Simulation summary

With PBEsol, we obtain for the titanium ruthenium nickel silicide TiRuNi<sub>2</sub>Si<sub>8</sub> [#65] a cell volume V (Z = 2) of 337.4 Å³.
Calculations on Si<sub>3</sub>GeSn<sub>2</sub> [#44] with MS2 yield a volume of the unit cell of 302.0 Å³, a number of formula units Z of 2 and a volume per atom of 25.17 Å³.
With r2SCAN, we obtain for the chromium phosphide CrP<sub>2</sub> [#12] a unit cell volume of 150.2 Å³ and a number of formula units Z of 4.
Calculations on La<sub>5</sub>Ge<sub>3</sub>N<sub>9</sub> [#41] with r2SCAN yield a conventional cell volume (Z = 8) of 2094 Å³.
With r2SCAN, we obtain for GdMg4Au4 [I4/mmm] a cell volume (Z = 2) of 345.4 Å³.
With r2SCAN, we obtain for intermetallic YZrAl [#139] a conventional cell volume (Z = 4) of 299.2 Å³.
With r2SCAN, we obtain for intermetallic ZrCo<sub>4</sub>Cu [#216] a unit cell volume (Z = 4) of 305.5 Å³.
Calculations on SrZn<sub>2</sub>GeP [#107] with PBEsol yield a conventional cell volume of 201.5 Å³, a number of atoms in the cell of 10 and a volume per atom of 20.15 Å³.
Calculations on the bismuth platinum sulfide BiPtS<sub>3</sub> [#2] with r2SCAN+rVV10 yield a unit cell volume (10 atoms) of 213.3 Å³.
Calculations on CuNiZn2 [P4/mmm] with PET-OMat-S (machine-learned potential) yield a volume of the conventional unit cell (4 atoms) of 49.78 Å³.
With SevenNet-0 (machine-learned potential), we obtain for Cu<sub>2</sub>Al<sub>2</sub>Se<sub>3</sub>S [#5] a cell volume of 340.4 Å³, a number of formula units Z of 2 and a volume per atom of 21.28 Å³.
With PBE+D3(BJ), we obtain for GeSnSe<sub>3</sub>Te [#156] a unit cell volume (6 atoms) of 151.3 Å³ and a volume per atom of 25.22 Å³.
Calculations on CuAu-ordered CuGaS2 [P-4m2] with PET-OMat-S (machine-learned potential) yield a unit-cell volume (Z = 1) of 76.37 Å³ and a volume per atom of 19.09 Å³.
With LDA, we obtain for the potassium aluminum oxide KAlO<sub>2</sub> [#194] a unit cell volume of 85.51 Å³ and a number of atoms in the cell of 8.
With r2SCAN, we obtain for Ge2Sb2S5 [Cm] a conventional cell volume of 432.0 Å³ and a number of atoms in the cell of 18.
Calculations on Cs<sub>2</sub>Rb<sub>2</sub>NaLi<sub>3</sub>S<sub>4</sub> [#42] with r2SCAN yield a unit-cell volume of 1251 Å³ and a number of formula units Z of 4.
Calculations on Ba2NiWO6 [Fm-3m] with PBE yield a cell volume of 537.2 Å³ and a number of formula units Z of 4.
Calculations on the magnesium indium sulfide MgIn<sub>2</sub>S<sub>4</sub> [#111] with PET-MAD-S 1.6 (machine-learned potential) yield a cell volume of 177.5 Å³ and a number of formula units Z of 1.
Calculations on the platinum silicide PtSi<sub>2</sub> [#58] with LDA yield a cell volume V (6 atoms) of 93.28 Å³.
Calculations on the indium bismuth selenide In<sub>3</sub>BiSe [#11] with PET-MAD-S 1.6 (machine-learned potential) yield a volume of the unit cell (Z = 2) of 311.6 Å³ and a volume per atom of 31.16 Å³.
With r2SCAN, we obtain for TbAsS [#62] a volume of the conventional unit cell of 251.4 Å³ and a number of atoms in the cell of 12.
Calculations on intermetallic CuAl<sub>3</sub> [#12] with PBEsol yield a cell volume of 117.9 Å³, a number of formula units Z of 2 and a volume per atom of 14.74 Å³.
Calculations on the calcium ruthenium oxide CaRuO<sub>4</sub> [#141] with PBEsol yield a unit cell volume of 350.0 Å³ and a number of formula units Z of 4.
Calculations on intermetallic AuInSn [#216] with LDA yield a volume of the conventional unit cell (Z = 4) of 282.6 Å³.
Calculations on Cd2BeO3 [Cmc21] with r2SCAN yield a unit cell volume of 289.2 Å³ and a number of formula units Z of 4.
With LDA, we obtain for the barium bismuth tantalum oxide Ba<sub>2</sub>BiTaO<sub>6</sub> [#123] a volume of the conventional unit cell (10 atoms) of 153.4 Å³.
With r2SCAN, we obtain for the strontium yttrium zinc oxide SrY<sub>2</sub>ZnO<sub>5</sub> [#62] a unit cell volume of 517.0 Å³ and a number of atoms in the cell of 36.
Calculations on intermetallic HfAg<sub>4</sub>Zn<sub>5</sub> [#123] with r2SCAN yield a unit cell volume of 159.5 Å³ and a number of formula units Z of 1.
Calculations on K3P4F3 [P2/m] with r2SCAN yield a volume of the unit cell (10 atoms) of 182.5 Å³ and a volume per atom of 18.25 Å³.
With r2SCAN, we obtain for Sc<sub>6</sub>As<sub>5</sub>Te [#12] a cell volume V (24 atoms) of 510.7 Å³.
Calculations on the zinc mercury sulfide ZnHg<sub>4</sub>S<sub>5</sub> [#119] with PBEsol yield a unit cell volume of 480.1 Å³ and a number of formula units Z of 2.
With HSE06, we obtain for Sc2SbSe [R-3m] a conventional cell volume (hexagonal axes) of 271.1 Å³ and a number of formula units Z of 3.